rhombohedral InBiTe2 (R3m, rhombohedral)
functional: r2SCAN+SOC
remark: The undoped crystal's own electrons and holes change the coefficient by 10 μV/K or more up to 10²⁰ per cm³ at 300 K, up to 10²⁰ at 600 K and up to 10²⁰ at 900 K, and the second set's often at heavier doping and lower temperature too. Those values hang on the overlap, and on giving electrons and holes the same relaxation time. r2SCAN can close a real gap. HSE06 gives these bands no gap
intrinsic Seebeck coefficient along the a axis at 300 K: 22 uV/K
intrinsic Seebeck coefficient along the a axis at 600 K: 34 uV/K
intrinsic Seebeck coefficient along the a axis at 900 K: 27 uV/K
S_c (undoped, 300 K): -5 uV/K
S_c (undoped, 600 K): -2 uV/K

Ag2Ga2Te3S (C2)
functional: HSE06+SOC
thermopower S (undoped, best-conducting direction, 900 K): -548 uV/K
Seebeck coefficient S of the undoped material at 900 K along the axis of second-highest conductivity: -426 uV/K
undoped Seebeck coefficient along the third-best conducting direction at 900 K: -507 uV/K

tetragonal CuSmP2 (I4/mmm, tetragonal)
functional: HSE06
intrinsic Seebeck coefficient along the a axis at 300 K: 0 uV/K
intrinsic Seebeck coefficient along the a axis at 600 K: -4 uV/K
intrinsic Seebeck coefficient along the a axis at 900 K: -8 uV/K
S_c (undoped, 300 K): 8 uV/K
S_c (undoped, 600 K): 18 uV/K
S_c (undoped, 900 K): 30 uV/K

monoclinic Cd2K2O3 (P2_1/c, monoclinic)
functional: r2SCAN+SOC
remark: The undoped crystal's own electrons and holes change the coefficient by 10 μV/K or more up to 10¹⁸ per cm³ at 900 K, and the second set's often at heavier doping and lower temperature too. Those values hang on the gap, and on giving electrons and holes the same relaxation time. r2SCAN usually makes a gap too narrow. HSE06 gives these bands a gap of 1.93 eV
S (undoped, 600 K): -745 uV/K
S (undoped, 900 K): -536 uV/K

Na2AuBi (Cmcm)
functional: r2SCAN+SOC
remark: The undoped crystal's own electrons and holes change the coefficient by 10 μV/K or more up to 10¹⁸ per cm³ at 300 K, up to 10¹⁹ at 600 K and up to 10²⁰ at 900 K, and the second set's often at heavier doping and lower temperature too. Those values hang on the gap, and on giving electrons and holes the same relaxation time. r2SCAN usually makes a gap too narrow. HSE06 gives these bands a gap of 0.39 eV
S (undoped, 300 K): 103 uV/K
S (undoped, 600 K): 32 uV/K
S (undoped, 900 K): 0 uV/K

hexagonal CuBaAs (P6_3/mmc, hexagonal)
functional: r2SCAN+SOC
remark: The undoped crystal's own electrons and holes change the coefficient by 10 μV/K or more up to 10²⁰ per cm³ at 300 K, up to 10²⁰ at 600 K and up to 10²⁰ at 900 K, and the second set's often at heavier doping and lower temperature too. Those values, of which some even have their sign reversed, hang on the overlap, and on giving electrons and holes the same relaxation time. r2SCAN can close a real gap. HSE06 gives these bands a gap of 0.10 eV
S (undoped, 300 K): -2 uV/K
S (undoped, 600 K): 4 uV/K

rhombohedral AlZnAsS (R3m, rhombohedral)
functional: r2SCAN+SOC
S (undoped, 900 K): -502 uV/K

RbAuBr3 (C2/m)
functional: HSE06+SOC
thermopower S (undoped, best-conducting direction, 600 K): -349 uV/K
thermopower S (undoped, best-conducting direction, 900 K): -212 uV/K
Seebeck coefficient S of the undoped material at 600 K along the axis of second-highest conductivity: 104 uV/K
Seebeck coefficient S of the undoped material at 900 K along the axis of second-highest conductivity: 47 uV/K
undoped Seebeck coefficient along the third-best conducting direction at 600 K: 838 uV/K
undoped Seebeck coefficient along the third-best conducting direction at 900 K: 634 uV/K

Ba2Mg2Sb3 (C2/m)
functional: r2SCAN+SOC
remark: The undoped crystal's own electrons and holes change the coefficient by 10 μV/K or more up to 10¹⁸ per cm³ at 600 K and up to 10¹⁹ at 900 K, and the second set's often at heavier doping and lower temperature too. Those values hang on the gap, and on giving electrons and holes the same relaxation time. r2SCAN usually makes a gap too narrow. HSE06 gives these bands a gap of 0.68 eV
undoped Seebeck coefficient along the third-best conducting direction at 300 K: 50 uV/K
undoped Seebeck coefficient along the third-best conducting direction at 600 K: -20 uV/K

rhombohedral Cu4SrAs2 (R-3m, rhombohedral)
functional: r2SCAN+SOC
remark: The undoped crystal's own electrons and holes change the coefficient by 10 μV/K or more up to 10²¹ per cm³ at 300 K, up to 10²¹ at 600 K and up to 10²¹ at 900 K, and the second set's often at heavier doping and lower temperature too. Those values, of which some even have their sign reversed, hang on the overlap, and on giving electrons and holes the same relaxation time. r2SCAN can close a real gap. HSE06 gives these bands no gap
intrinsic Seebeck coefficient along the a axis at 300 K: -8 uV/K
intrinsic Seebeck coefficient along the a axis at 600 K: -7 uV/K
intrinsic Seebeck coefficient along the a axis at 900 K: -1 uV/K
S_c (undoped, 300 K): -28 uV/K
S_c (undoped, 600 K): -51 uV/K
S_c (undoped, 900 K): -68 uV/K

Er2MgGe2 (P4/mbm)
functional: HSE06
S (undoped, 300 K): 1 uV/K
S (undoped, 600 K): 2 uV/K
S (undoped, 900 K): 3 uV/K

tetragonal Ag2SiP2 (I-42d, tetragonal)
functional: HSE06+SOC
intrinsic Seebeck coefficient along the a axis at 300 K: -573 uV/K
intrinsic Seebeck coefficient along the a axis at 600 K: -335 uV/K
intrinsic Seebeck coefficient along the a axis at 900 K: -255 uV/K
S_c (undoped, 300 K): 816 uV/K
S_c (undoped, 600 K): 417 uV/K
S_c (undoped, 900 K): 281 uV/K